Simulation summary

According to DFT (LDA), Fe2Pt3Ni3 [P-4m2] (remark: another spin order may be lower) has a magnetic moment of 9.14 μB per formula unit.